| formula | symmetry | case | method | result |
|---|---|---|---|---|
| AsTe | Fm-3m | - | r2SCAN+rVV10 | average QTAIM atomic volume of As 22.5 Å³; average QTAIM atomic volume of Te 28.2 Å³ |
| orthorhombic Gd$_3$GaO$_6$(110) covered by trigonal silica(10-10) | - | - | r2SCAN+rVV10 | shortest nearest-neighbour distance across the interface 1.61 Å |
| Co$_3$MnZrSc | R3m | - | r2SCAN | net magnetization 0.71 T; DOS spin polarization at E$_F$ -34 % |
| Cu2ZnSiTe2S2 | C2 | S vacancy, in the growth that favours it most | r2SCAN with HSE06 band edges | formation energy at the VBM for charge state +2 2.57 eV; formation energy at the VBM for charge state 0 1.67 eV; formation energy at the VBM for charge state -1 2.77 eV; formation energy at the VBM for charge state -2 4.28 eV |